DFT results

## Ba8 Pt1 Sr6 in No. 148
r2SCAN results
second-order elastic constant C<sub>11</sub>: 23.5 GPa
second-order elastic constant C<sub>12</sub>: 6.2 GPa
second-order elastic constant C<sub>13</sub>: 3.8 GPa
second-order elastic constant C<sub>33</sub>: 22.4 GPa
second-order elastic constant C<sub>44</sub>: 4.3 GPa
second-order elastic constant C<sub>14</sub>: -2.0 GPa